Calculated properties

Li₄Al₂GaBSe₈ in C2 was studied in r2SCAN, where its unit cell volume equals 698.1 Å³ and its number of atoms in the cell equals 32. Within PBEsol, La6In8ICl in I4/m is found to have a unit cell volume of 886.3 Å³ and a number of formula units Z of 2. IrGe in P213 was studied in HISS, where its unit cell volume (8 atoms) equals 112.8 Å³. H₄SnP₂F₂ in C2/m was studied in rVV10, where its unit cell volume (Z = 2) equals 262.3 Å³ and its volume per atom equals 14.57 Å³. orthorhombic Ni₂Si was studied in PET-OMATPES (a learned potential that was trained on r²SCAN), at its own relaxed structure and not DFT's, where its unit cell volume (Z = 4) equals 127.8 Å³. Sr₂Cu₂Zn in C2/m was studied in BEEF-vdW, where its unit cell volume equals 257.4 Å³ and its number of atoms in the cell equals 10. Within LDA, Cu2Al2Se3Te in C2 is found to have a unit cell volume of 351.2 Å³ and a number of formula units Z of 2. Within r2SCAN, SrMgSbH in P3m1 is found to have a unit cell volume (4 atoms) of 94.56 Å³.